Crystal & Symmetry & Functional & Remark & Result \\
\hline
HfOS & P213 & PBEsol & doubtful & volume of the unit cell 178.4 Å³; number of atoms in the cell 12; volume per atom 14.87 Å³ \\
B2 AlRu & Pm-3m & PBE & - & conventional cell volume (Z = 1) 27.10 Å³ \\
C$_2$SiTa & P3m1 & PBE & - & volume of the conventional unit cell 49.82 Å³; number of formula units Z 1 \\
C$_4$GePb$_5$ & Imm2 & TPSS & - & unit-cell volume 435.3 Å³; number of formula units Z 2 \\
BrTl & P4/nmm & PBE & - & volume of the unit cell 136.0 Å³; number of atoms in the cell 4 \\
Nb6Si7As5 & P4mm & r²SCAN & - & unit-cell volume (Z = 1) 289.6 Å³ \\
marcasite-type As$_2$Os & - & MACE-MPA-0+D3(BJ) (machine-learned potential) & - & unit cell volume 100.6 Å³; number of atoms in the cell 6; volume per atom 16.76 Å³ \\
Ga$_2$HfSe$_4$ & P-3m1 & r²SCAN & - & unit cell volume (Z = 2) 365.0 Å³ \\
HfO$_6$Ti$_2$ & C2/c & HSE06 & - & conventional cell volume 441.4 Å³; number of formula units Z 4 \\
Ag$_{15}$Ir$_{15}$Pd$_2$S$_{32}$ & P2/m & r²SCAN & - & volume of the conventional unit cell (Z = 1) 1251 Å³; volume per atom 19.54 Å³ \\
AlBN$_2$ & P3m1 & PBEsol & - & unit cell volume (Z = 2) 65.96 Å³ \\
Ca$_5$GeZn$_4$ & P4/mmm & PBEsol & - & conventional cell volume (Z = 1) 233.2 Å³ \\
Sr3Sn & P63/m & r²SCAN & - & conventional cell volume 319.7 Å³; number of atoms in the cell 8; volume per atom 39.96 Å³ \\
O$_9$SnSr$_3$Ti$_2$ & P4/mmm & rigid-ion Morse (force field) & - & volume of the unit cell 188.2 Å³; number of formula units Z 1 \\
tetragonal O$_3$SrZr & - & r2SCAN+D3(BJ)-ATM & - & volume of the unit cell (Z = 4) 276.6 Å³ \\
As$_2$NNi$_2$Sr$_2$ & C2/m & r²SCAN & - & conventional cell volume (14 atoms) 264.2 Å³ \\